crystal  symmetry  case  method  remark  result
L21 Au2HfIn  -  -  r2SCAN meta-GGA  -  Tc (μ* = 0.10) 0.67 K; Tc (μ* = 0.16) 0.17 K
Cd2P6O17  P21/c  O vacancy, site 2a at 0 0 0, in the growth that favours it most  r2SCAN with HSE06 band edges  further charges may be stable; By its imaginary polar vibration the perfect crystal would distort at 0 K, and these numbers are for the undistorted form  defect formation energy of the +2 charge state for EF at the valence band edge -4.59 eV; defect formation energy of the 0 charge state for EF at the valence band edge 0.91 eV
Ba3AgAl4  Pmmn, orthorhombic  -  r2SCAN meta-GGA  -  atomic volume 32 Å3/atom
paraelectric strontium bismuth tantalum oxide  I4/mmm, tetragonal  Bi 4f, reference: bismuth, in space group 166  r2SCAN meta-GGA  -  binding energy relative to the valence band maximum 157.73 eV; core-level shift 0.73 eV; initial-state contribution to the binding energy shift -0.49 eV; final-state contribution to the core-level shift 1.22 eV
FeCo8Ni3  P-31m, trigonal  -  PET-OMat-S (machine-learned potential)  -  lowest q = 0 optical phonon frequency ν_opt (minus sign if imaginary) 98.44 cm-1
Y3MgRh2  Ibam, orthorhombic  -  r2SCAN meta-GGA  -  mean net atomic charge of Y from Bader analysis 1.49 e; mean net atomic charge of Mg from Bader analysis 1.14 e; mean net atomic charge of Rh from Bader analysis -2.80 e
stannite-type copper cadmium tin sulphide  -  -  r2SCAN with spin–orbit coupling  The undoped crystal's own electrons and holes change the coefficient by 10 μV/K or more up to 10¹⁸ per cm³ at 300 K, up to 10¹⁹ at 600 K and up to 10²⁰ at 900 K, and the second set's often at heavier doping and lower temperature too. Those values, of which some even have their sign reversed, hang on the gap, and on giving electrons and holes the same relaxation time. r2SCAN usually makes a gap too narrow. HSE06 gives these bands a gap of 1.07 eV  undoped thermopower S at 300 K with relaxation time inversely proportional to the DOS -410 μV K⁻¹; undoped thermopower S at 600 K with relaxation time inversely proportional to the DOS -186 μV K⁻¹; undoped thermopower S at 900 K with relaxation time inversely proportional to the DOS -121 μV K⁻¹
Y2PtGa3  Fmmm, orthorhombic  -  r2SCAN meta-GGA  -  g(EF) 0.39 per eV per atom
SrZnZr2N4  Cmcm, orthorhombic  -  r2SCAN meta-GGA  -  RMS atomic displacement (Zr, a axis, 298 K) 0.072 angstrom; r.m.s. amplitude of vibration of zirconium parallel to the b axis at 298 K 0.076 angstrom; √⟨u_c²⟩ of Zr at 298 K 0.066 angstrom; RMS atomic displacement (N, a axis, 298 K) 0.071 angstrom; r.m.s. amplitude of vibration of nitrogen parallel to the b axis at 298 K 0.073 angstrom; √⟨u_c²⟩ of N at 298 K 0.077 angstrom
HfZrNiP  P21/m  -  r2SCAN meta-GGA  -  atomic volume 16 Å3/atom
Mg12RhZn6  R-3, rhombohedral  -  r2SCAN meta-GGA  -  resistivity–mean free path product along the worst axis 21.4 ×10⁻¹⁶ Ω m²
C14F8S2  P21/c, monoclinic  -  rVV10  -  calculated band gap 2.7 eV
SrCaAgTe3  Cmcm, orthorhombic  -  r2SCAN+rVV10  -  reflectivity for light of wavelength 450 nm 21 %; reflectivity for light of wavelength 550 nm 13 %; reflectivity for light of wavelength 633 nm 9 %; reflectivity for light of wavelength 650 nm 8 %
antiperovskite Sr3SnO  Pm-3m  holes  r2SCAN with spin–orbit coupling  The undoped crystal's own electrons and holes change the coefficient by 10 μV/K or more up to 10¹⁹ per cm³ at 300 K, up to 10¹⁹ at 600 K and up to 10²⁰ at 900 K, and the second set's often at heavier doping and lower temperature too. Those values hang on the gap, and on giving electrons and holes the same relaxation time. r2SCAN usually makes a gap too narrow. HSE06 gives these bands no gap  Seebeck coefficient α for a doping density of 1e+18/cm³ at 300 K 24 μV K⁻¹; Seebeck coefficient α for a doping density of 1e+19/cm³ at 300 K 103 μV K⁻¹; Seebeck coefficient α for a doping density of 1e+20/cm³ at 300 K 43 μV K⁻¹
Sc10Ga3Sb3  P-62m, hexagonal  -  DFT (PBEsol)  -  calculated band gap 0.0 eV
iodine dioxide fluoride  P212121, orthorhombic  -  r2SCAN+rVV10  -  K/G 1.31; longitudinal wave speed cL 3.32 km/s; transverse wave speed cT 2.04 km/s; average sound speed v_avg 2.26 km/s; Debye temp. 277 K; κ_min 0.70 W/m·K
TaRh2Zn  I4/mmm, tetragonal  substitutional mercury impurity at the zinc site, 1 of 8 replaced  DFT (PBEsol)  -  energy of substitution 1.1 eV
CoRu  Pmma, orthorhombic  -  r2SCAN with spin–orbit coupling  -  orbital magnetic moment of cobalt with spins along the b axis 0.067 μ_B; orbital magnetic moment of ruthenium with spins along the b axis -0.006 μ_B; μ_orb of Co (spins ∥ a) 0.070 μ_B
VSb2F8  C2/c, monoclinic  -  r2SCAN with spin–orbit coupling  -  total spin magnetisation (μ₀M_spin) 0.18 T
SrMgSn6  Amm2, orthorhombic  119Sn Mössbauer spectrum  r2SCAN meta-GGA  -  mean IS (vs. CaSnO3 or SnO2) 2.52 mm/s
patronite vanadium tetrasulphide  -  -  r2SCAN+rVV10  -  elastic tensor component C46 -3.3 GPa
Ta5Nb5Mn2  Pmma, orthorhombic  m/n superlattice, m = 2, n = 2  DFT (PBEsol)  -  atomic volume 16 Å3/atom
Ag5PSe4Cl2  Amm2, orthorhombic  -  r2SCAN meta-GGA  -  formation energy from the elements -0.3 eV/atom
Pa5Zr  C2/m, monoclinic  -  r2SCAN meta-GGA  -  real part of the dielectric function at 633 nm -23; ε2 at 633 nm 34